Calculated properties

## SnTiAu₂ [P4/mmm, tetragonal]
r2SCAN meta-GGA results
unit cell volume: 73.48 Å³
number of formula units Z: 1